DFT results

At the DFT-r2SCAN level, orthorhombic Na$_{2}$CoSe$_{2}$ in Ibam shows a Cv (T = 50 K) of 47.0 J/(mol K), a Cv (T = 100 K) of 89.5 J/(mol K), a Cv (T = 200 K) of 113.5 J/(mol K), a Cv (T = 298 K) of 119.5 J/(mol K), a Cv (T = 600 K) of 123.5 J/(mol K) and a Cv (T = 1000 K) of 124.0 J/(mol K).
According to r2SCAN+U, Sr2NiRhO6 in I4/m has a Cv (T = 50 K) of 38 J/(mol K), a Cv (T = 100 K) of 96 J/(mol K), a Cv (T = 200 K) of 168 J/(mol K), a Cv (T = 298 K) of 203 J/(mol K), a Cv (T = 600 K) of 235 J/(mol K) and a Cv (T = 1000 K) of 244 J/(mol K).
At the DFT-r2SCAN level, rhombohedral Ba$_{2}$Ca(BO$_{3}$)$_{2}$ in R$\bar{3}$m shows a Cv (T = 50 K) of 45 J/(mol K), a Cv (T = 100 K) of 101 J/(mol K), a Cv (T = 200 K) of 160 J/(mol K), a Cv (T = 298 K) of 191 J/(mol K), a Cv (T = 600 K) of 240 J/(mol K) and a Cv (T = 1000 K) of 260 J/(mol K).
At the r2SCAN+rVV10 level, triclinic Li$_{2}$C$_{2}$N$_{8}$·2H$_{2}$O in P$\bar{1}$ shows a Cv (T = 50 K) of 32 J/(mol K), a Cv (T = 100 K) of 83 J/(mol K), a Cv (T = 200 K) of 153 J/(mol K), a Cv (T = 298 K) of 207 J/(mol K), a Cv (T = 600 K) of 317 J/(mol K) and a Cv (T = 1000 K) of 378 J/(mol K).
At the r2SCAN+U level, monoclinic Zn$_{2}$NiSeO$_{6}$ in C2/c shows a Cv (T = 50 K) of 24 J/(mol K), a Cv (T = 100 K) of 70 J/(mol K), a Cv (T = 200 K) of 142 J/(mol K), a Cv (T = 298 K) of 185 J/(mol K), a Cv (T = 600 K) of 229 J/(mol K) and a Cv (T = 1000 K) of 242 J/(mol K).
According to r2SCAN+rVV10, trigonal TiAt$_{2}$ in P$\bar{3}$m1 has a Cv (T = 50 K) of 43.8 J/(mol K), a Cv (T = 100 K) of 61.8 J/(mol K), a Cv (T = 200 K) of 71.1 J/(mol K), a Cv (T = 298 K) of 72.9 J/(mol K), a Cv (T = 600 K) of 74.4 J/(mol K) and a Cv (T = 1000 K) of 74.7 J/(mol K).
According to DFT-r2SCAN, HfMo2 in Fd-3m has a Cv (T = 50 K) of 19.2 J/(mol K), a Cv (T = 100 K) of 47.1 J/(mol K), a Cv (T = 200 K) of 65.7 J/(mol K), a Cv (T = 298 K) of 70.5 J/(mol K), a Cv (T = 600 K) of 73.8 J/(mol K) and a Cv (T = 1000 K) of 74.4 J/(mol K).
At the DFT-r2SCAN level, tetragonal Sr$_{3}$AlHO$_{4}$ in I4/mcm shows a Cv (T = 50 K) of 36.9 J/(mol K), a Cv (T = 100 K) of 88.2 J/(mol K), a Cv (T = 200 K) of 140.4 J/(mol K), a Cv (T = 298 K) of 169.2 J/(mol K), a Cv (T = 600 K) of 205.2 J/(mol K) and a Cv (T = 1000 K) of 216.9 J/(mol K).
According to DFT-r2SCAN, SrPdAsO6 in P312 has a Cv (T = 50 K) of 27.0 J/(mol K), a Cv (T = 100 K) of 68.4 J/(mol K), a Cv (T = 200 K) of 130.5 J/(mol K), a Cv (T = 298 K) of 168.3 J/(mol K), a Cv (T = 600 K) of 207.0 J/(mol K) and a Cv (T = 1000 K) of 217.8 J/(mol K).
At the DFT-r2SCAN level, monoclinic Cu$_{2}$C$_{2}$N$_{3}$H$_{2}$Br$_{2}$ in C2/c shows a Cv (T = 50 K) of 59 J/(mol K), a Cv (T = 100 K) of 102 J/(mol K), a Cv (T = 200 K) of 138 J/(mol K), a Cv (T = 298 K) of 161 J/(mol K), a Cv (T = 600 K) of 211 J/(mol K) and a Cv (T = 1000 K) of 240 J/(mol K).
According to r2SCAN+rVV10, PNF2 in Cmc21 has a Cv (T = 50 K) of 18.8 J/(mol K), a Cv (T = 100 K) of 30.8 J/(mol K), a Cv (T = 200 K) of 50.0 J/(mol K), a Cv (T = 298 K) of 63.6 J/(mol K), a Cv (T = 600 K) of 84.4 J/(mol K) and a Cv (T = 1000 K) of 93.2 J/(mol K).
According to r2SCAN+rVV10, monoclinic SrHfTe$_{3}$ in C2/m has a Cv (T = 50 K) of 65.5 J/(mol K), a Cv (T = 100 K) of 103.0 J/(mol K), a Cv (T = 200 K) of 118.5 J/(mol K), a Cv (T = 298 K) of 122.0 J/(mol K), a Cv (T = 600 K) of 124.0 J/(mol K) and a Cv (T = 1000 K) of 124.5 J/(mol K).